Computed values

monoclinic CsCu₃TiSe₄ (P2₁/m) / DFT (r2SCAN) / theoretical density 5.07 g/cc / decomposition energy ΔEd (compound minus competing phases) -15 meV per atom / crystal binding energy relative to isolated atoms 3.90 eV/atom
2H-TaTe₂ / rev-vdW-DF2 / ΔEf -0.3 eV/atom
tetragonal GaZrTe (P4/nmm) / DFT (r2SCAN) / second-order elastic constant C11 156 GPa / second-order elastic constant C12 75.0 GPa / second-order elastic constant C13 55.2 GPa / second-order elastic constant C33 118 GPa / second-order elastic constant C44 63.3 GPa / second-order elastic constant C66 96.4 GPa
In(101) on Sr-ended SrHfO3(101) (orthorhombic perovskite structure) / r²SCAN+rVV10 with HSE06 band edges / n-type Schottky barrier height 2.26 eV
orthorhombic BaCa₁₀Mg₂ (Fmmm) / DFT (r2SCAN) / ΔEf 0.0 eV/atom
CsCr2SnO8 (C2/m) / DFT (r2SCAN) / TC 52 K / mean-field ordering temperature 129 K / Curie–Weiss temperature 129 K / magnon bandwidth 234 meV
orthorhombic La₂MgH₈ (Immm) / DFT (r2SCAN) / convex hull distance ΔE_hull 19 meV per atom / crystal binding energy relative to isolated atoms 3.12 eV/atom / theoretical density 4.40 g/cc
tetragonal TiTaRhAu (P4mm) / DFT (r2SCAN) (remark: metallic, and in good metals electrons carry most of the heat) / Pugh's ductility index (B/G) 2.66 / speed of longitudinal sound waves 4.60 km/s / vt 2.30 km/s / average speed of sound 2.59 km/s / Debye temperature θD 303 K / amorphous limit of the lattice thermal conductivity 0.80 W/m·K
monoclinic Ba₃Ce₂NpN₆ (C2/m) / DFT (r2SCAN) / ΔEf -1.3 eV/atom
ZrTa3B4 (Pmm2) / DFT (r2SCAN) / bulk modulus B 262 GPa
Ti2FeNi (P4/mmm) / DFT (r2SCAN) / worst-axis resistivity scaling figure of merit ρ0 × λ 7.88 ×10⁻¹⁶ Ω m² / degree of transport spin polarisation 35 %
monoclinic Li2ZrO3 (C2/c) / DFT (r2SCAN) / Zr-site Vzz -2.43 ×10²¹ V/m² / EFG asymmetry (Zr) 0.03 / absolute value of the nuclear quadrupole coupling constant of zirconium 10.3 MHz / maximum zirconium nuclear quadrupole resonance (NQR) frequency 3.10 MHz
PuBr4 (C2/c) / r²SCAN+rVV10 shifted to the HSE06 gap / RI at 589 nm (vibration direction 30° from a) 2.11 / refractive index at 589 nm for light polarized along b 2.22 / refractive index (589 nm, 30° from c) 2.41
SrScMg2In4 (R-3m) / DFT (r2SCAN) / imaginary part of the interband dielectric function at 0.5 eV 46 / imaginary part of the interband dielectric function at 0.75 eV 24 / imaginary part of the interband dielectric function at 1 eV 30 / imaginary part of the interband dielectric function at 1.25 eV 31 / imaginary part of the interband dielectric function at 1.5 eV 33 / imaginary part of the interband dielectric function at 2 eV 25
hexagonal In₆GaBi₄ (P-6m2) / r²SCAN+rVV10 / reflectivity (450 nm) 78 % / reflectivity (550 nm) 73 % / reflectivity (633 nm) 76 % / reflectivity (650 nm) 77 %
tetragonal CrMn₂CoN (P4/mmm) / r²SCAN+SOC / total spin magnetisation (μ₀M_spin) 1.06 T
tetragonal Rb₃AuCl₂ (I4/mmm) / r²SCAN+rVV10 / dNN(Rb–Cl) 3.26 angstrom / dNN(Rb–Au) 3.32 angstrom
nickel disilicide (111)/1L tin monoxide contact / r²SCAN+rVV10 / energy per unit area to separate the interface into unrelaxed slabs 0.699 J/m² / height of the monolayer above the substrate surface 2.37 angstrom / contact work function 4.65 eV / change in E_vac after adding the 2D layer -0.823 eV
CaPtAl4 (Pmma) / DFT (r2SCAN) / reflectivity (450 nm) 62 % / reflectivity (550 nm) 61 % / reflectivity (633 nm) 63 % / reflectivity (650 nm) 62 %
non-crystalline O-Sr-Ti (20 at.% Sr and 20 at.% Ti, balance O), electrons trapped by the film itself / hybrid DFT (HSE06) (remark: this method failed its lab check; a learned potential made the glass) / standard deviation of the (0/-1) charge transition level above the VBM across sites 0.15 eV / standard deviation of the (0/-2) charge transition level above the VBM across sites 0.14 eV
orthorhombic Ti₂Rh₅Al (Pbam) / DFT (r2SCAN) / g(EF) 0.54 per eV per atom
orthorhombic Sc₂Pd₅Ge (Pbam) / DFT (r2SCAN) / absolute value of the nuclear quadrupole coupling constant of germanium 25.7 MHz / maximum germanium nuclear quadrupole resonance (NQR) frequency 3.95 MHz
monoclinic In₂Te₃ (Cc) / r²SCAN+SOC (remark: The undoped crystal's own electrons and holes change the coefficient by 10 μV/K or more up to 10¹⁸ per cm³ at 900 K, and the second set's often at heavier doping and lower temperature too. Those values hang on the gap, and on giving electrons and holes the same relaxation time. r2SCAN usually makes a gap too narrow. HSE06 gives these bands a gap of 1.03 eV) / undoped Seebeck coefficient at 600 K -358 μV/K / undoped Seebeck coefficient at 900 K -238 μV/K
Ti6O (P-31m), -1% uniaxial strain along [0001] / DFT (r2SCAN) / density of states N(E) averaged over approximately EF ± 0.2 eV 0.668 states/eV per atom / strain energy 1.062 meV per atom / uniaxial stress (tension positive) -2.423 GPa
Ga₂O₃, migration of the Zn interstitial, β-phase, q = +2 / RPA+ on HSE06's orbitals (remark: this method missed its lab check) / migration energy along the [0 1 0] direction 0.64 eV
orthorhombic K₂Cu(SO₄)Cl₂ (Pnma) / r²SCAN+U / dNN(S–O) 1.46 angstrom / dNN(Cu–O) 2.01 angstrom / dNN(Cu–Cl) 2.24 angstrom / dNN(K–O) 2.72 angstrom
monoclinic (N₂H₆)(HPO₃F)₂ (C2/c) / r²SCAN+rVV10 / N-site Vzz 8.71 ×10²¹ V/m² / EFG asymmetry (N) 0.07 / absolute value of the nuclear quadrupole coupling constant of nitrogen 4.31 MHz / maximum nitrogen nuclear quadrupole resonance (NQR) frequency 3.30 MHz / P-site Vzz 6.66 ×10²¹ V/m² / EFG asymmetry (P) 0.71
orthorhombic Sr₂FeCuSn₄ (Amm2), 119Sn Mössbauer parameters / DFT (r2SCAN) / mean isomer shift δ with respect to CaSnO₃ or SnO₂ 1.95 mm/s
CuPt-ordered In₀.₅Ga₀.₅As (R3m), mobile holes (h⁺) / HSE06+SOC / Seebeck coefficient at 300 K and a carrier concentration of 1e+18 cm⁻³ 347 μV/K / Seebeck coefficient at 300 K and a carrier concentration of 1e+19 cm⁻³ 187 μV/K / Seebeck coefficient at 300 K and a carrier concentration of 1e+20 cm⁻³ 93 μV/K / Seebeck coefficient at 300 K and a carrier concentration of 1e+21 cm⁻³ 36 μV/K
monoclinic Ni₂V₈O₁₅ (C2/c) / r²SCAN+U / theoretical density 5.10 g/cc
P-3m1 tantalum hemicarbide (10-10) on a R-3c gallium oxide (10-11) substrate / r²SCAN+rVV10 (remark: this method failed a lab check: work of separation) / separation work 3.59 J/m²
monoclinic Sr₆Se₅S (C2/m), 600 K / r²SCAN+rVV10 / Λ_median of heat-carrying phonons 20 nm / median velocity of the phonons responsible for heat conduction 2.2 km/s / κ-weighted median phonon relaxation time 8.6 ps